| Compound | Method | Remark | Total thermal conductivity κ_tot at room temperature [W m-1 K-1] | ke (T = 300 K) [W m-1 K-1] | κL(300 K) [W m-1 K-1] |
|---|---|---|---|---|---|
| Mg56Cu23P21 amorphous alloy | DFT (r2SCAN) | a learned potential made the glass; the alloy has partly unmixed; this method failed its lab check | 2.47 | 1.90 | 0.57 |
| a-Zr51Si29N20 | DFT (r2SCAN) | a learned potential made the glass; this method failed its lab check | 3.45 | 2.91 | 0.53 |
| Cu64La23Mg13 amorphous alloy | DFT (r2SCAN) | a learned potential made the glass; this method failed its lab check | 6.05 | 5.68 | 0.37 |
| amorphous Ta69Ti21Zr10 | DFT (r2SCAN) | a learned potential made the glass; some cells are partly ordered; this method failed its lab check | 5.56 | 5.09 | 0.47 |